Computed values

Q: What does MACE-MPA-0 (machine-learned potential) give for tetragonal TiNb$_{2}$MoCo$_{8}$ (space group P$\bar{4}$m2)?
A: The volume of the unit cell (12 atoms) is 150.8 Å³.

Task: estimate the DFT-HSE06 result for SnB2VO6 (space group R-3).
Answer: volume of the unit cell (hexagonal axes) 328.4 Å³ and number of formula units Z 3

Q: What does DFT-r2SCAN give for monoclinic AlGa$_{3}$N$_{3}$Sb (space group Cm)?
A: The volume of the unit cell is 267.7 Å³ and the number of atoms in the cell is 16.

Q: What does DFT-PBE give for tetragonal ZrTaCoSi$_{2}$ (space group I$\bar{4}$m2)?
A: The volume of the unit cell is 160.2 Å³ and the number of atoms in the cell is 10.